Within DFT-r2SCAN, rhombohedral Ba₄CaTiNb₂O₁₂ (space group R3̄m, No. 166) is found to have a unit cell volume (hexagonal axes, 60 atoms) of 852.6 Å³. Within WC, rhombohedral lead hafnate (space group R3m, No. 160) is found to have a unit cell volume (hexagonal axes) of 214.4 Å³ and a number of formula units Z of 3. Within PET-OMat-S (machine-learned potential), orthorhombic NbCoPd (space group Imm2, No. 44) (remark: doubtful) is found to have a unit cell volume (Z = 2) of 88.83 Å³ and a volume per atom of 14.81 Å³. monoclinic Ta₁₀CoCu (space group C2/m, No. 12) was studied in DFT-PBEsol, where its unit cell volume equals 398.2 Å³, its number of formula units Z equals 2 and its volume per atom equals 16.59 Å³. monoclinic In₅Ga₃As₈ (space group C2/m, No. 12) was studied in DFT-r2SCAN, where its unit cell volume equals 685.8 Å³ and its number of formula units Z equals 2. Within PET-OMat-S (machine-learned potential), wurtzite boron nitride is found to have a unit cell volume (Z = 2) of 23.85 Å³. rhombohedral AuInCl₄ (space group R3̄m, No. 166) was studied in PBE+D3(BJ), where its unit cell volume (hexagonal axes, 36 atoms) equals 879.1 Å³. triclinic UBr₄Cl (space group P1̄, No. 2) was studied in r2SCAN+rVV10, where its unit cell volume equals 404.3 Å³, its number of formula units Z equals 2 and its volume per atom equals 33.69 Å³. Within DFT-r2SCAN, rhombohedral CuMn₃Cr₈S₁₆ (space group R3m, No. 160) is found to have a unit cell volume (hexagonal axes, 84 atoms) of 1525 Å³. tetragonal MnIr₄CuAl₂ (space group P4/mmm, No. 123) was studied in PET-OMat-S (machine-learned potential), where its unit cell volume (8 atoms) equals 108.8 Å³. Within DFT-r2SCAN, Tc (space group Fm-3m) is found to have a unit cell volume (4 atoms) of 56.95 Å³. triclinic ordered Sn₀.₅Ge₀.₅Te₁.₅S₀.₅ (space group P1, No. 1) was studied in DFT-PBEsol, where its unit cell volume (6 atoms) equals 189.4 Å³. monoclinic Sr₂TiZrO₆ (space group C2/m, No. 12) was studied in MACE-MPA-0 (machine-learned potential), where its unit cell volume equals 266.4 Å³, its number of formula units Z equals 2 and its volume per atom equals 13.32 Å³. cubic Mg₆TiS₈ (space group Fm3̄m, No. 225) was studied in DFT-PBEsol, where its unit cell volume equals 1094 Å³ and its number of atoms in the cell equals 60. Within DFT-r2SCAN, tetragonal La₅PtZn₄ (space group P4/mmm, No. 123) is found to have a unit cell volume (Z = 1) of 260.7 Å³ and a volume per atom of 26.07 Å³. orthorhombic ordered Mg₀.₂₅Cd₀.₁₂₅Hg₀.₁₂₅Zn₀.₅Te (space group Amm2, No. 38) was studied in MACE-MPA-0 (machine-learned potential), where its unit cell volume (32 atoms) equals 1047 Å³ and its volume per atom equals 32.71 Å³. orthorhombic RbLuHgSe₃ (space group Cmcm, No. 63) was studied in r2SCAN+rVV10, where its unit cell volume (24 atoms) equals 684.7 Å³. orthorhombic CsLi₂As (space group Pmmn, No. 59) was studied in DFT-PBEsol, where its unit cell volume equals 208.6 Å³ and its number of formula units Z equals 2. W2CoPt2Si4 (space group P3m1) was studied in SevenNet-l3i5 (machine-learned potential), where its unit cell volume (9 atoms) equals 142.8 Å³. GeSi3 (space group P-4m2) was studied in DFT-PBEsol, where its unit cell volume equals 82.56 Å³ and its number of atoms in the cell equals 4. Within r2SCAN+U, orthorhombic Cu₃FeO₆ (space group Cmmm, No. 65) is found to have a unit cell volume (Z = 2) of 197.6 Å³. tetragonal ordered PbZr₀.₅Ti₀.₅O₃ (space group P4mm, No. 99) was studied in DFT (LDA), where its unit cell volume equals 130.0 Å³ and its number of atoms in the cell equals 10. RuRhPt4Al6 (space group I4/mmm) was studied in SCAN, where its unit cell volume equals 326.4 Å³ and its number of formula units Z equals 2. Within DFT-r2SCAN, Zr3HfCN3 (space group P4mm) is found to have a unit cell volume (Z = 1) of 97.54 Å³ and a volume per atom of 12.19 Å³. NiIn3 (space group P63/mmc) was studied in PET-OMat-S (machine-learned potential) (remark: doubtful: it relaxed to a cell whose proportions differ from the given one's by over 8%), where its unit cell volume equals 194.4 Å³ and its number of formula units Z equals 2. Within DFT-PBEsol, hexagonal Sc₃Pt₂Sn₃ (space group P6̄2m, No. 189) is found to have a unit cell volume of 159.0 Å³ and a number of formula units Z of 1. hexagonal Sc₃PdAl₃Si₂ (space group P6̄2m, No. 189) was studied in DFT-r2SCAN, where its unit cell volume equals 153.6 Å³ and its number of atoms in the cell equals 9. Within DFT-r2SCAN, monoclinic La₄Ti₉Si₄O₃₀ (space group C2/m, No. 12) is found to have a unit cell volume of 1108 Å³ and a number of formula units Z of 2. LaPtSb2 (space group P4/nmm) was studied in DFT-r2SCAN, where its unit cell volume equals 209.1 Å³ and its number of formula units Z equals 2. orthorhombic potassium aurate (space group Pmmm, No. 47) was studied in DFT-r2SCAN, where its unit cell volume (Z = 1) equals 63.48 Å³ and its volume per atom equals 15.87 Å³. tetragonal Y₂NiRh₃Ga₄ (space group P4̄m2, No. 115) was studied in DFT-r2SCAN, where its unit cell volume (10 atoms) equals 173.0 Å³. Within SevenNet-0 (machine-learned potential), trigonal CoNi₂Si₆ (space group P3̄m1, No. 164) is found to have a unit cell volume of 118.8 Å³ and a number of atoms in the cell of 9.